Calculated properties

PET-MAD-S 1.6+D3(BJ) (machine-learned potential) predicts that Hf2PtSe4Te2 (space group Cm) (remark: doubtful: the cell is unstable against strain in DFT) has a shear modulus (VRH average) of 20.32 GPa, a modulus of elasticity (Hill average) of 50.54 GPa and a VRH Poisson's ratio of 0.244.
DFT (r2SCAN) predicts that Ga7PAs4Sb2 (space group R3m, #160) (at the lattice parameters of In7PAs4Sb2) has a shear modulus (VRH average) of 27.78 GPa, a modulus of elasticity (Hill average) of 55.81 GPa, a second-order elastic constant C11 of 56.43 GPa, a second-order elastic constant C12 of 2.49 GPa, a second-order elastic constant C13 of -2.09 GPa and a second-order elastic constant C33 of 59.53 GPa.
PET-MAD-S 1.6 (machine-learned potential) gives ordered Ba0.5Sr0.5MgAg (space group Cmmm, #65) a shear modulus (VRH average) of 14.52 GPa, a modulus of elasticity (Hill average) of 37.55 GPa, a maximum phonon frequency at Γ (simulation cell) of 232.2 cm^-1, an energy difference ΔE with respect to the Fmm2 ordered configuration of -1.321 meV/atom, a VRH Poisson's ratio of 0.293 and a longitudinal sound velocity vl (polycrystalline) of 3.302 km s⁻¹.
PET-OMAD-S (machine-learned potential) predicts that TlIn7Te4 (thallium indium telluride) (space group Cm, #8) has a shear modulus (VRH average) of 10.45 GPa, a modulus of elasticity (Hill average) of 27.98 GPa, a maximum phonon frequency at Γ (simulation cell) of 121.5 cm^-1, an E_mix (ref. In2Te and Tl2Te, both P63/mmc) of 2.114 meV/atom, a VRH Poisson's ratio of 0.339 and a longitudinal sound velocity vl (polycrystalline) of 2.496 km s⁻¹.